Computed values

SnMg3SeTe3 (#25); optB88-vdW; unit cell volume 284.9 Å³; number of atoms in the cell 8; volume per atom 35.61 Å³
β-NiZn (#221); SevenNet-l3i5 (machine-learned potential); unit cell volume 24.06 Å³; number of atoms in the cell 2
Pb3SnS4 (#123); optB88-vdW; unit cell volume (8 atoms) 211.7 Å³
VMnCoNi (#47); SevenNet-0 (machine-learned potential) (remark: doubtful: it relaxed to a cell whose proportions differ from the given one's by over 8%); unit cell volume 46.10 Å³; number of formula units Z 1